triclinic C<sub>16</sub>H<sub>20</sub>CoN<sub>14</sub> (space group P-1) | r2SCAN+rVV10 | theoretical band gap E<sub>g</sub> 1.75 eV